Compound, Symmetry, Method, Transition temperature Tc calculated with μ* set to 0.10 [K], Transition temperature Tc calculated with μ* set to 0.16 [K]
Ba3Nb4O12, Im-3m, DFT (r2SCAN), 0.00, 0.00
LaNiGe2, Cmcm, DFT (r2SCAN), 0.70, 0.00